According to r2SCAN, CeMn2Si2 in I4/mmm has a cell volume V of 178.1 Å³, a number of formula units Z of 2 and a volume per atom of 17.81 Å³.

According to r2SCAN, Lu3AuAl5 in P-62m, hexagonal has a cell volume V of 177.0 Å³, a number of formula units Z of 1 and a volume per atom of 19.67 Å³.

According to r2SCAN, Sr3Nb2O8 in R-3m, rhombohedral has a cell volume V (hexagonal axes) of 611.5 Å³, a number of formula units Z of 3 and a volume per atom of 15.68 Å³.

At the r2SCAN+rVV10 level, HfSnSe4 in P-3m1, trigonal shows a cell volume V (Z = 1) of 155.0 Å³.

At the r2SCAN level, Ba2ScBiO6 in Fm-3m, cubic shows a cell volume V (40 atoms) of 589.1 Å³.

According to r2SCAN, CdHgZnS3 in P3m1, trigonal has a cell volume V (6 atoms) of 141.5 Å³.

According to PET-OMAD-S+D3(BJ) (machine-learned potential), kesterite Cu2ZnSnS4 has a cell volume V (Z = 2) of 300.7 Å³.

According to PBEsol, KHgPS4 in I-4, tetragonal has a cell volume V of 412.4 Å³ and a number of formula units Z of 2.

According to PBEsol, Sn3Pb5O8 in I4mm, tetragonal has a cell volume V (Z = 2) of 602.8 Å³ and a volume per atom of 18.84 Å³.

At the r2SCAN level, Pr6Fe13Tl in I4/mcm, tetragonal shows a cell volume V of 1587 Å³ and a number of formula units Z of 4.

According to EAM (force field), TiWAl2Co2 in P-4m2 has a cell volume V (Z = 2) of 174.7 Å³.

According to PET-MAD-S 1.6 (machine-learned potential), W4SiC in P4/mcc has a cell volume V (12 atoms) of 158.4 Å³ and a volume per atom of 13.20 Å³.

At the r2SCAN+rVV10 level, Co8Ni in I4/mmm shows a cell volume V (Z = 2) of 192.8 Å³.

At the r2SCAN level, TiSiO4 in I-4, tetragonal shows a cell volume V of 241.8 Å³ and a number of formula units Z of 2.

According to r2SCAN, YPtAs in F-43m, cubic has a cell volume V (Z = 4) of 260.5 Å³.

According to r2SCAN, Co2Pt2Cu3 in C2/m, monoclinic has a cell volume V of 178.6 Å³ and a number of formula units Z of 2.

At the LDA level, Sc2ZnO4 in R3m, rhombohedral shows a cell volume V (hexagonal axes) of 247.3 Å³ and a number of atoms in the cell of 21.

According to Buckingham (force field), TiO2-II in Pbcn has a cell volume V of 120.1 Å³ and a number of formula units Z of 4.

At the PBEsol level, Zr2PbH in I4/mcm, tetragonal shows a cell volume V (16 atoms) of 282.9 Å³ and a volume per atom of 17.68 Å³.

At the r2SCAN+rVV10 level, NaCa4Hg2TlC16 in P-3m1, trigonal shows a cell volume V (Z = 1) of 355.9 Å³ and a volume per atom of 14.83 Å³.

According to r2SCAN, Fe4CoAs4 in Cm, monoclinic has a cell volume V (Z = 2) of 264.4 Å³.

At the GFN1-xTB (tight binding) level, Mo4S3Se5 in P3m1, trigonal (remark: doubtful: it relaxed to a cell whose proportions differ from the given one's by over 8%) shows a cell volume V of 232.4 Å³ and a number of formula units Z of 1.

According to HSE12s, rock-salt TaC has a cell volume V of 87.69 Å³ and a number of formula units Z of 4.

According to PBEsol, CeCoAl4 in Pmma has a cell volume V of 203.9 Å³ and a number of atoms in the cell of 12.